First-principles data

tilasite (CaMg(AsO4)F), V_O defect, 8f site at (0.18, 0.44, 0.92) / r2SCAN with HSE06 band edges (remark: further charges may be stable) / ZPL position for electron capture by a center of charge +2 3.18 eV / lattice relaxation energy for electron capture by the +2 charge state 2.69 eV / mean energy of the phonons coupled to electron capture by a center of charge +2 21 meV / lower bound on the Huang–Rhys factor S for electron capture in charge state +2 126.7 / classical electron capture barrier for charge state +2 0.02 eV
tetragonal LiSrPdP2 (space group I-4m2, no. 119) / r2SCAN meta-GGA / P–P nearest-neighbor distance 2.25 Å / dNN(Li–P) 2.51 Å / dNN(Pd–P) 2.51 Å / dNN(Sr–P) 3.16 Å
monoclinic Ta2Se3 (space group C2/m, no. 12) / r2SCAN meta-GGA / shear modulus 42.4 GPa / E 104 GPa / Poisson's ratio σ 0.23 / mass per unit volume 9.66 g/cm3 / bulk modulus B 49.9 GPa / universal anisotropy index (5G_V/GR + KV/KR − 6) 2.3 [lab value: Ta2Se3 (Mo2S3 type, P21/m): density = 10.04 g/cm³ (X-ray density, X-ray diffraction)]
monoclinic Na2MgZrSe4 (space group P2/m, no. 10) / r2SCAN meta-GGA / electron effective mass m* 0.59 m₀
tetragonal Mg2PtAg (space group P4/mmm, no. 123) / r2SCAN meta-GGA / absorptive part of the interband relative permittivity at 3 eV 6.2 / absorptive part of the interband relative permittivity at 5 eV 3.6
tetragonal Ti2PtCu2AuZn2 (space group P-4m2, no. 115) / r2SCAN meta-GGA / 400–700 nm absorption cross section per volume of a sphere in water in the small-particle limit 16 μm²/μm³ / 700–1350 nm absorption cross section per volume of a sphere in water in the small-particle limit 5.3 μm²/μm³
orthorhombic praseodymium indate (space group Pnma, no. 62), V_O defect, 8d: 0.2, 0.56, 0.69 / r2SCAN with HSE06 band edges (remark: further charges may be stable; 4f levels left out) / E(+2/+1) - E_VBM 2.55 eV / E_CBM - E(+2/+1) 1.66 eV / E(+1/0) - E_VBM 2.69 eV / E_CBM - E(+1/0) 1.52 eV
trigonal Ba5P2F4 (space group P3m1, no. 156) / r2SCAN meta-GGA / B0 34 GPa